{"formula": "NiWO4", "sg": "P2/c", "xc": "HLE16", "remark": "not the ground state", "magnetic moment [μB per formula unit]": 2.00}
{"formula": "LiPt2Cu", "sg": "Imma", "xc": "r²SCAN", "magnetic moment [μB per formula unit]": 0.00}
{"formula": "Mn3In", "sg": "P63/mmc", "xc": "r²SCAN", "magnetic moment [μB per formula unit]": 3.97}
{"formula": "TlCrF3", "sg": "I4/mcm", "xc": "r2SCAN+U", "magnetic moment [μB per formula unit]": 0.00}
{"formula": "TaNi4", "sg": "R-3m", "xc": "WC", "remark": "another spin order may be lower", "magnetic moment [μB per formula unit]": 1.57}
{"formula": "Ba2HfO4", "sg": "I4/mmm", "xc": "r²SCAN", "magnetic moment [μB per formula unit]": 0.00}
{"formula": "Pb2SbF", "sg": "R-3m", "xc": "r2SCAN+rVV10", "magnetic moment [μB per formula unit]": 0.00}
{"formula": "Ce2AmBi3", "sg": "P-3m1", "xc": "r2SCAN+rVV10", "magnetic moment [μB per formula unit]": 8.15}
{"formula": "SmMn2Si2", "sg": "I4/mmm", "xc": "r²SCAN", "remark": "4f moments left out", "magnetic moment [μB per formula unit]": 0.00}
{"formula": "TlHgNpBr6", "sg": "P312", "xc": "r2SCAN+rVV10", "magnetic moment [μB per formula unit]": 0.00}
{"formula": "MoAl11", "sg": "P-31m", "xc": "r²SCAN", "magnetic moment [μB per formula unit]": 0.00}
{"formula": "Fe5Pt4Mn", "sg": "Pmmm", "xc": "GGA-PBEsol", "remark": "doubtful; another spin order may be lower", "magnetic moment [μB per formula unit]": 16.83}
{"formula": "vanadium(IV) sulfide (VS2)", "sg": "Cmce", "xc": "rev-vdW-DF2+SOC", "remark": "another spin order may be lower", "magnetic moment [μB per formula unit]": 0.70}
{"formula": "Na3Pt7B2", "sg": "R-3m", "xc": "r²SCAN", "magnetic moment [μB per formula unit]": 0.00}
{"formula": "Ti7Rh2B10", "sg": "Cmmm", "xc": "GGA-PBE", "magnetic moment [μB per formula unit]": 0.00}
{"formula": "Ca7Se6Cl2", "sg": "P4/mmm", "xc": "r2SCAN+rVV10", "magnetic moment [μB per formula unit]": 0.00}
{"formula": "K2HgPdF6", "sg": "P21/c", "xc": "r²SCAN", "magnetic moment [μB per formula unit]": 0.00}
{"formula": "Ti3InC4", "sg": "Pm-3m", "xc": "r²SCAN", "magnetic moment [μB per formula unit]": 0.00}
{"formula": "CoW", "sg": "Pm-3m", "xc": "GGA-PBEsol", "remark": "not the ground state", "magnetic moment [μB per formula unit]": 1.58}
{"formula": "BaIrSnO6", "sg": "P312", "xc": "optB88-vdW", "remark": "another spin order may be lower", "magnetic moment [μB per formula unit]": 2.12}
{"formula": "Ra4AmO5", "sg": "I4", "xc": "r²SCAN", "magnetic moment [μB per formula unit]": 0.00}
{"formula": "Ca2Rh2Cu", "sg": "Immm", "xc": "r²SCAN", "magnetic moment [μB per formula unit]": 0.00}
{"formula": "Ta2ReS6", "sg": "Cm", "xc": "rev-vdW-DF2", "magnetic moment [μB per formula unit]": 0.00}
{"formula": "UPtGa", "sg": "P-62m", "xc": "r²SCAN", "remark": "other calculations of this phase find no net moment", "magnetic moment [μB per formula unit]": 2.41}